Simulation summary

C8H18Cl4Si2 in P-1, no. 2 was studied in r2SCAN+rVV10, where its C_V at 50 K equals 90 J/(mol K), its C_V at 100 K equals 166 J/(mol K), its C_V at 200 K equals 266 J/(mol K), its C_V at 298 K equals 333 J/(mol K), its C_V at 600 K equals 490 J/(mol K) and its C_V at 1000 K equals 611 J/(mol K).

Within PBEsol+DMFT, Ti2Zr2O in P4/mmm is found to have an electronic specific-heat coefficient γ of 15.985 mJ/(mol K²).

intermetallic HfTa3Cr4 in P4/mmm, no. 123 was studied in PBEsol+DMFT, where its electronic specific-heat coefficient γ equals 34.176 mJ/(mol K²).

Within r2SCAN, harmonic, the zinc titanium oxide Zn2Ti3O8 in P-4, no. 81 is found to have a r2SCAN first phonon gap ω_top/ω_bottom (no gap = 1) of 1.22, a zero-point energy (r2SCAN) of 70.5 meV atom⁻¹ and a vibrational entropy S_vib at 298 K (r2SCAN) of 266 J/(mol K).

Within DFT (r2SCAN), Hf4C2SbP in P-6m2, no. 187 is found to have an energy above the hull (EAH) of 62 meV atom⁻¹, a cohesive energy of 6.86 eV per atom, a N(E_F) of 0.48 per eV per atom, an unrenormalized Sommerfeld coefficient γ_0 of 9.04 mJ/(mol K²), a crystal density of 11.4 g/cc and a spin-orbit-corrected formation energy per atom of -1.032 eV per atom.

intermetallic MgZrPtGa in F-43m, no. 216 was studied in DFT (r2SCAN), where its energy above the hull (EAH) equals 117 meV atom⁻¹, its cohesive energy equals 4.73 eV per atom, its N(E_F) equals 0.37 per eV per atom, its unrenormalized Sommerfeld coefficient γ_0 equals 3.48 mJ/(mol K²), its crystal density equals 8.98 g/cc and its spin-orbit-corrected formation energy per atom equals -0.739 eV per atom.

Zr2CoPTe in P6_3/mmc, no. 194 was studied in DFT (r2SCAN), where its energy above the hull (EAH) equals 43 meV atom⁻¹, its cohesive energy equals 5.42 eV per atom, its N(E_F) equals 0.36 per eV per atom, its unrenormalized Sommerfeld coefficient γ_0 equals 4.25 mJ/(mol K²), its crystal density equals 7.10 g/cc and its spin-orbit-corrected formation energy per atom equals -1.060 eV per atom.

Within DFT (r2SCAN), PbTiO3 (lead titanate) in P2/c, no. 13 is found to have a C_V at 50 K of 28.5 J/(mol K), a C_V at 100 K of 54.5 J/(mol K), a C_V at 200 K of 84.0 J/(mol K), a C_V at 298 K of 99.0 J/(mol K), a C_V at 600 K of 116.0 J/(mol K) and a C_V at 1000 K of 121.5 J/(mol K). As measured, PbTiO3 (macedonite, P4mm) has a heat capacity of 104.4 J/(mol K) (298.15 K).

Within DFT (r2SCAN), intermetallic Pt2InSn in P-6m2, no. 187 is found to have an energy above the hull (EAH) of 1 meV atom⁻¹, a cohesive energy of 4.88 eV per atom, a N(E_F) of 0.34 per eV per atom, an unrenormalized Sommerfeld coefficient γ_0 of 3.20 mJ/(mol K²), a crystal density of 12.77 g/cc and a spin-orbit-corrected formation energy per atom of -0.590 eV per atom.

Y2Zn2Te in P-6m2 was studied in DFT (r2SCAN), where its energy above the hull (EAH) equals 0.0 meV atom⁻¹, its cohesive energy equals 3.59 eV per atom, its N(E_F) equals 0.58 per eV per atom, its unrenormalized Sommerfeld coefficient γ_0 equals 6.80 mJ/(mol K²), its crystal density equals 5.94 g/cc and its spin-orbit-corrected formation energy per atom equals -0.899 eV per atom.

intermetallic Ba12Au6Sn in Im-3, no. 204 was studied in DFT (r2SCAN), where its energy above the hull (EAH) equals 37 meV atom⁻¹, its cohesive energy equals 3.15 eV per atom, its N(E_F) equals 0.76 per eV per atom, its unrenormalized Sommerfeld coefficient γ_0 equals 34.0 mJ/(mol K²), its crystal density equals 6.33 g/cc and its spin-orbit-corrected formation energy per atom equals -0.605 eV per atom.

intermetallic MnRuRhAl in F-43m, no. 216 was studied in DFT (r2SCAN), where its energy above the hull (EAH) equals 8 meV atom⁻¹, its cohesive energy equals 5.30 eV per atom, its N(E_F) equals 0.47 per eV per atom, its unrenormalized Sommerfeld coefficient γ_0 equals 4.44 mJ/(mol K²) and its crystal density equals 8.87 g/cc.

Within DFT (r2SCAN), the rhodium selenide Rh3Se4 in P-1, no. 2 is found to have an energy above the hull (EAH) of 47 meV atom⁻¹, a cohesive energy of 4.22 eV per atom, a N(E_F) of 0.45 per eV per atom, an unrenormalized Sommerfeld coefficient γ_0 of 7.42 mJ/(mol K²) and a crystal density of 8.00 g/cc.

the ThCr2Si2-type TbFe2Ge2 (100) surface (4.0 Å thick layer) was studied in PBEsol+DMFT, where its electronic specific-heat coefficient γ equals 56.00 mJ/(mol K²).

Within DFT (r2SCAN), TaVMn2Ir2Al2 in P-4m2, no. 115 is found to have an energy above the hull (EAH) of 46 meV atom⁻¹, a cohesive energy of 5.65 eV per atom, a N(E_F) of 0.04 per eV per atom, an unrenormalized Sommerfeld coefficient γ_0 of 0.80 mJ/(mol K²), a crystal density of 12.1 g/cc and a spin-orbit-corrected formation energy per atom of -0.590 eV per atom.

intermetallic TiAu8Zn2 in C2/m, no. 12 was studied in DFT (r2SCAN), where its energy above the hull (EAH) equals 31 meV atom⁻¹, its cohesive energy equals 3.39 eV per atom, its N(E_F) equals 0.39 per eV per atom, its unrenormalized Sommerfeld coefficient γ_0 equals 10.0 mJ/(mol K²), its crystal density equals 15.86 g/cc and its spin-orbit-corrected formation energy per atom equals -0.228 eV per atom.

Within DFT (r2SCAN), ordered Sr0.5Ca0.5 in P4/nmm, no. 129 is found to have an energy above the hull (EAH) of 23 meV atom⁻¹, a cohesive energy of 1.92 eV per atom, a N(E_F) of 0.88 per eV per atom, an unrenormalized Sommerfeld coefficient γ_0 of 2.07 mJ/(mol K²) and a crystal density of 2.13 g/cc.

GeS2 (germanium disulfide) in Fd-3m, no. 227 was studied in r2SCAN, harmonic, where its r2SCAN first phonon gap ω_top/ω_bottom (no gap = 1) equals 1.09, its zero-point energy (r2SCAN) equals 42.0 meV atom⁻¹ and its vibrational entropy S_vib at 298 K (r2SCAN) equals 79.8 J/(mol K). In experiments on GeS2 (phase not stated), the standard entropy is 87 J/(mol K) (298 K).

Within PBEsol+DMFT, Ca2Ni2O5 in P4/mmm (+2.4% biaxial strain in the (110) plane) (remark: doubtful: differences from other cells or methods may come from unequal k-meshes, smearings or other settings) is found to have an electronic specific-heat coefficient γ of 24.318 mJ/(mol K²).

C15 SmRh2 was studied in DFT (r2SCAN), where its energy above the hull (EAH) equals 0.0 meV atom⁻¹, its N(E_F) equals 0.43 per eV per atom, its unrenormalized Sommerfeld coefficient γ_0 equals 3.06 mJ/(mol K²) and its crystal density equals 10.98 g/cc.

Cr2RhN in R3m was studied in PBEsol+DMFT, where its electronic specific-heat coefficient γ equals 15.224 mJ/(mol K²).

Within DFT (r2SCAN), intermetallic Pr2Zn17 in P6_3/mmc, no. 194 is found to have an energy above the hull (EAH) of 0.0 meV atom⁻¹, a N(E_F) of 0.23 per eV per atom, an unrenormalized Sommerfeld coefficient γ_0 of 10.5 mJ/(mol K²) and a crystal density of 7.61 g/cc.

the silver zirconium sulfide AgZr4S8 in R-3m, no. 166 was studied in DFT (r2SCAN), where its energy above the hull (EAH) equals 55 meV atom⁻¹, its cohesive energy equals 5.39 eV per atom, its N(E_F) equals 0.41 per eV per atom, its unrenormalized Sommerfeld coefficient γ_0 equals 12.7 mJ/(mol K²) and its crystal density equals 4.00 g/cc.

RhSbP in P2_1/c, no. 14 was studied in DFT (r2SCAN), where its C_V at 50 K equals 12.9 J/(mol K), its C_V at 100 K equals 36.6 J/(mol K), its C_V at 200 K equals 59.4 J/(mol K), its C_V at 298 K equals 66.9 J/(mol K), its C_V at 600 K equals 72.6 J/(mol K) and its C_V at 1000 K equals 74.1 J/(mol K).